Simulation summary

Task: estimate the PBEsol result for cubic TiAu2Cd in Fm-3m.
Answer: lowest optical phonon frequency at Γ (imaginary shown as negative) 87.59 cm^-1

Q: What does r2SCAN give for tetragonal In4GeSb2Se in I-42m (constrained to the In4GeSb2Te lattice)?
A: The lowest optical phonon frequency at Γ (imaginary shown as negative) is 45.25 cm^-1.

Q: What does r2SCAN give for Ni2STe in P-4m2 (on the lattice of Cu2STe)?
A: The lowest optical phonon frequency at Γ (imaginary shown as negative) is 86.99 cm^-1.

Task: estimate the r2SCAN result for hexagonal Hf2N2Se in P6_3/mmc.
Answer: lowest optical phonon frequency at Γ (imaginary shown as negative) 51.54 cm^-1, mean high-frequency relative permittivity 8.581, static refractive index n(0) averaged over directions 2.929 and birefringence n∥ − n⊥ relative to the optic axis 0.118

Q: What does PBEsol give for tetragonal NiRu in P4/mmm?
A: The lowest optical phonon frequency at Γ (imaginary shown as negative) is 185.0 cm^-1.

Q: What does MACE-MPA-0 (machine-learned potential) give for L12 ZrPt3 in Pm-3m?
A: The lowest optical phonon frequency at Γ (imaginary shown as negative) is 110.9 cm^-1.

Task: estimate the PBEsol result for rhombohedral VZrCN in R-3m.
Answer: lowest optical phonon frequency at Γ (imaginary shown as negative) 99.17 cm^-1

Task: estimate the PET-OMAD-S (machine-learned potential) result for Pd2Ni4ZnCd5 in I4/mmm (at 6 GPa).
Answer: lowest optical phonon frequency at Γ (imaginary shown as negative) 82.20 cm^-1

Q: What does PBEsol give for hexagonal TiPtSi in P-62m?
A: The lowest optical phonon frequency at Γ (imaginary shown as negative) is 72.43 cm^-1.

Q: What does PBEsol give for rhombohedral Pb3ZnS3Te in R3m?
A: The lowest optical phonon frequency at Γ (imaginary shown as negative) is 29.24 cm^-1, the mean high-frequency relative permittivity is 12.31 and the static refractive index n(0) averaged over directions is 3.509.

Q: What does PBEsol give for rhombohedral In4SiGe3O14 in R-3m?
A: The lowest optical phonon frequency at Γ (imaginary shown as negative) is -41.60 cm^-1, the mean high-frequency relative permittivity is 4.701, the static refractive index n(0) averaged over directions is 2.168 and the birefringence n∥ − n⊥ relative to the optic axis is 0.022.

Q: What does PET-OMat-S (machine-learned potential) give for Y4CNS2 in P2/m?
A: The lowest optical phonon frequency at Γ (imaginary shown as negative) is 126.8 cm^-1.

Task: estimate the MACE-MPA-0 (machine-learned potential) result for rhombohedral Ag2GeCdCl6 in R3.
Answer: lowest optical phonon frequency at Γ (imaginary shown as negative) 27.15 cm^-1

Task: estimate the CHGNet 0.3.0 (machine-learned potential) result for orthorhombic Ti5Ru in Cmmm (+3% [100] uniaxial strain, lateral dimensions fixed) (remark: doubtful: it relaxed to a cell whose proportions differ from the given one's by over 8%).
Answer: lowest optical phonon frequency at Γ (imaginary shown as negative) -79.59 cm^-1

Task: estimate the PBEsol result for monoclinic Si6GeCSn4 in C2 ((001) plane strained biaxially by -1.2%).
Answer: lowest optical phonon frequency at Γ (imaginary shown as negative) 59.31 cm^-1

Q: What does PBEsol give for monoclinic CaY3Pt4Mg2 in C2?
A: The lowest optical phonon frequency at Γ (imaginary shown as negative) is 65.86 cm^-1.

Q: What does PBEsol give for rhombohedral GaAl3BP5 in R3m?
A: The lowest optical phonon frequency at Γ (imaginary shown as negative) is 65.06 cm^-1.

Task: estimate the PBEsol result for Sn3Ge11 in R3m (remark: metallic, and in good metals electrons carry most of the heat; the lattice part leaves out scattering by electrons, so may be too high).
Answer: lowest optical phonon frequency at Γ (imaginary shown as negative) 29.52 cm^-1, κl,avg (300 K) 17.36 W/m·K, κL perpendicular to c at 300 K 19.27 W/m·K, lattice thermal conductivity κL along c at 300 K 13.53 W/m·K and mean κ_lat of the monoisotopic crystal at T = 300 K 18.71 W/m·K

Task: estimate the MACE-MPA-0 (machine-learned potential) result for TiTaPtAl3 in Amm2.
Answer: lowest optical phonon frequency at Γ (imaginary shown as negative) 60.22 cm^-1

Task: estimate the optB88-vdW result for CdI2-type hafnium(IV) sulfide (at 1 gigapascals).
Answer: lowest optical phonon frequency at Γ (imaginary shown as negative) 139.4 cm^-1

Q: What does r2SCAN give for In2AlPSb2 in Cm (at 2 GPa)?
A: The lowest optical phonon frequency at Γ (imaginary shown as negative) is 48.83 cm^-1.

Q: What does MACE-MPA-0 (machine-learned potential) give for B2PN in P-4m2 (remark: doubtful: it relaxed to a cell whose proportions differ from the given one's by over 8%)?
A: The lowest optical phonon frequency at Γ (imaginary shown as negative) is 313.3 cm^-1.

Q: What does MACE-MPA-0 (machine-learned potential) give for tetragonal CaNiRuSi2 in I-4m2?
A: The lowest optical phonon frequency at Γ (imaginary shown as negative) is 152.9 cm^-1.

Task: estimate the optPBE-vdW result for trigonal Sc2Si in P-3m1.
Answer: lowest optical phonon frequency at Γ (imaginary shown as negative) 173.6 cm^-1

Q: What does r2SCAN give for monoclinic Ta10VMo in C2/m?
A: The lowest optical phonon frequency at Γ (imaginary shown as negative) is 85.17 cm^-1.

Q: What does PBEsol give for monoclinic Ca2In3GaTe8 in Pm?
A: The lowest optical phonon frequency at Γ (imaginary shown as negative) is 28.03 cm^-1.

Q: What does EAM (force field) give for Zr2TiAl in Fm-3m?
A: The lowest optical phonon frequency at Γ (imaginary shown as negative) is 146.7 cm^-1.

Task: estimate the r2SCAN result for Ta2Sn in P63/mmc.
Answer: lowest optical phonon frequency at Γ (imaginary shown as negative) -71.95 cm^-1

Q: What does r2SCAN give for LaAuO2 in R-3m?
A: The lowest optical phonon frequency at Γ (imaginary shown as negative) is 82.32 cm^-1, the mean high-frequency relative permittivity is 4.750, the static refractive index n(0) averaged over directions is 2.179 and the birefringence n∥ − n⊥ relative to the optic axis is -0.020.

Q: What does r2SCAN give for tetragonal Rb2KTeH in P4/mmm (+3% [100] uniaxial strain, lateral dimensions fixed)?
A: The lowest optical phonon frequency at Γ (imaginary shown as negative) is 31.77 cm^-1, the mean high-frequency relative permittivity is 3.551 and the static refractive index n(0) averaged over directions is 1.884.

Q: What does HSE06 give for chalcopyrite copper gallium ditelluride?
A: The lowest optical phonon frequency at Γ (imaginary shown as negative) is 57.72 cm^-1.

Task: estimate the MACE-MPA-0 (machine-learned potential) result for monoclinic NaLiRu2S6 in C2.
Answer: lowest optical phonon frequency at Γ (imaginary shown as negative) -49.67 cm^-1